First-principles data

Task: estimate the r2SCAN result for Nb₂W₃ (space group No. 139).
Answer: shear modulus 99.3 GPa, elastic modulus (E) 264 GPa, Poisson ratio 0.33, density 14.7 g/cm^3, B 257 GPa and universal anisotropy index A^U 0.28